First-principles data

Q: What does DFT-r2SCAN give for Al₁₆AsP₁₅ (P2/m)?
A: The cell volume V is 1330 Å³, the number of formula units Z is 2 and the volume per atom is 20.78 Å³.

Q: What does DFT (LDA) give for BaSrFeH6 (F-43m)?
A: The unit cell volume is 424.0 Å³ and the number of atoms in the cell is 36.

Q: What does optB86b-vdW give for Rh2VSn (I4/mmm)?
A: The unit-cell volume (8 atoms) is 120.6 Å³.

Q: What does DFT-HSE06 give for Ag₃Cu₃Sn₂ (Pmmm)?
A: The unit cell volume (Z = 1) is 135.2 Å³.